formula; space group; functional; remark; result
beta-brass (CuZn); Pm-3m; LDA; -; "volume of the conventional unit cell 23.82 Å³; number of formula units Z 1; volume per atom 11.91 Å³"
NiAl5; P2/m; EAM (force field); -; "volume of the conventional unit cell 88.50 Å³; number of atoms in the cell 6; volume per atom 14.75 Å³"
Sr2CaMgCl8; Cmmm; PET-OMat-S (machine-learned potential); -; volume of the conventional unit cell (24 atoms) 716.0 Å³
Ho4Sb3; I-43d; r²SCAN; -; "volume of the conventional unit cell 757.1 Å³; number of atoms in the cell 28; volume per atom 27.04 Å³"
HgAl2SiSb4; I-4; r²SCAN; -; "volume of the conventional unit cell (Z = 2) 477.8 Å³; volume per atom 29.86 Å³"
Ag2VNbO6; Fm-3m; SevenNet-0 (machine-learned potential); -; volume of the conventional unit cell (Z = 4) 482.8 Å³
CrWHfN3; P3m1; PET-OMat-S (machine-learned potential); not the ground state; "volume of the conventional unit cell 61.31 Å³; number of atoms in the cell 6; volume per atom 10.22 Å³"
In2S; Cmcm; HSE12s; -; volume of the conventional unit cell (12 atoms) 296.9 Å³
Nd2InTl; P4/mmm; PET-OMat-S (machine-learned potential); -; volume of the conventional unit cell (Z = 1) 118.0 Å³
Al3AsSb2; P3m1; MACE-MPA-0 (machine-learned potential); -; volume of the conventional unit cell (Z = 1) 165.4 Å³
Ba2CoRhO6; Fm-3m; r2SCAN+U; -; "volume of the conventional unit cell (40 atoms) 520.0 Å³; volume per atom 13.00 Å³"
HfGeTi2O8; Pmm2; r2SCAN+rVV10; -; "volume of the conventional unit cell 130.4 Å³; number of atoms in the cell 12"
Hf5NbRu4; P4/mmm; r²SCAN; -; volume of the conventional unit cell (Z = 1) 174.6 Å³
ordered ScSe0.2S0.8; R-3m; r2SCAN+D3(BJ)-ATM; -; "volume of the conventional unit cell (hexagonal axes) 538.4 Å³; number of atoms in the cell 30"
LiGe2N3; Cmc2_1; PBEsol; -; volume of the conventional unit cell (Z = 4) 265.9 Å³
Cu3TaTe4; P-43m; HSE06; -; "volume of the conventional unit cell 218.7 Å³; number of atoms in the cell 8"
Tl3AuO6; P-1; r²SCAN; -; "volume of the conventional unit cell 137.2 Å³; number of atoms in the cell 10"
HfAs2; Pnma; vdW-DF-cx; -; "volume of the conventional unit cell 220.9 Å³; number of atoms in the cell 12"
Cu2MgGeS2Te2; Fmm2; HSE06; -; "volume of the conventional unit cell 757.7 Å³; number of atoms in the cell 32"
CePuMg2Hg4; R-3m; r²SCAN; -; "volume of the conventional unit cell (hexagonal axes) 580.1 Å³; number of formula units Z 3"
LaMoSbO6; P-421m; r2SCAN+D4; -; volume of the conventional unit cell (18 atoms) 279.7 Å³
ordered AlW0.5Mo0.5; Fm-3m; HSE06; -; "volume of the conventional unit cell (16 atoms) 239.1 Å³; volume per atom 14.94 Å³"
ordered In0.4Ga0.2Al0.4Sb; I-4m2; optB88-vdW; -; "volume of the conventional unit cell 659.8 Å³; number of atoms in the cell 20"
Na2O; Fm-3m; r2SCAN+rVV10; -; volume of the conventional unit cell (Z = 4) 164.4 Å³
Cu3Cd; Pm-3m; r2SCAN+rVV10+SOC; -; "volume of the conventional unit cell 53.37 Å³; number of formula units Z 1"
Mn2Co4HgGe; R-3m; LDA; -; "volume of the conventional unit cell (hexagonal axes, 24 atoms) 278.4 Å³; volume per atom 11.60 Å³"
Th2NH3; P-3m1; r²SCAN; -; "volume of the conventional unit cell 74.40 Å³; number of formula units Z 1; volume per atom 12.40 Å³"
Pb3SeTe2; Immm; vdW-DF3-opt2; -; volume of the conventional unit cell (Z = 2) 391.7 Å³
ordered Cs0.75Rb0.25H; Pm-3m; PBEsol; -; volume of the conventional unit cell (8 atoms) 237.9 Å³
CrSeS; P3m1; r2SCAN+rVV10; -; "volume of the conventional unit cell 56.55 Å³; number of formula units Z 1"
Ge; -; r2SCAN+rVV10; -; "volume of the conventional unit cell 180.7 Å³; number of atoms in the cell 8; volume per atom 22.59 Å³"
Hg3Bi2S2Cl8; C2/m; rVV10; -; volume of the conventional unit cell (Z = 2) 821.3 Å³